DFT results

Compound; Space group; Functional; Result
silver gallium oxide (AgGaO2); I-42d; SevenNet-l3i5 (machine-learned potential); "C44 9.03 GPa; highest Gamma-point phonon wavenumber of the calculated cell 691.8 cm-1; Poisson's ratio (Hill) 0.444; vL (polycrystal) 4.418 km/s; transverse elastic wave velocity in the polycrystal 1.404 km/s; Debye temperature ΘD from the average sound velocity 196.7 K"
PtNiCoAl3; P4mm; MACE-MPA-0 (machine-learned potential); "C44 101.1 GPa; Poisson's ratio (Hill) 0.353; vL (polycrystal) 5.606 km/s; transverse elastic wave velocity in the polycrystal 2.675 km/s; Debye temperature ΘD from the average sound velocity 383.8 K"
NbCoSi; F-43m; r2SCAN meta-GGA; "C44 116.9 GPa; Poisson's ratio (Hill) 0.262; vL (polycrystal) 7.317 km/s; transverse elastic wave velocity in the polycrystal 4.155 km/s; Debye temperature ΘD from the average sound velocity 562.7 K"
Rb5CuAs2; R-3m; MACE-MPA-0 (machine-learned potential); "C44 1.35 GPa; Poisson's ratio (Hill) 0.361"
WNi2Ga; P4/mmm; MACE-MPA-0 (machine-learned potential); "C44 124.9 GPa; Poisson's ratio (Hill) 0.340; vL (polycrystal) 5.176 km/s; transverse elastic wave velocity in the polycrystal 2.546 km/s; Debye temperature ΘD from the average sound velocity 364.3 K"
MgZn4Te4S; I-4; PET-MAD-S 1.6 (machine-learned potential); "C44 30.65 GPa; Poisson's ratio (Hill) 0.298; vL (polycrystal) 3.950 km/s; transverse elastic wave velocity in the polycrystal 2.120 km/s; Debye temperature ΘD from the average sound velocity 234.0 K"
IrAl2; P-62m; MACE-MPA-0 (machine-learned potential); "C44 71.08 GPa; Poisson's ratio (Hill) 0.305; vL (polycrystal) 5.606 km/s; transverse elastic wave velocity in the polycrystal 2.966 km/s; Debye temperature ΘD from the average sound velocity 403.6 K"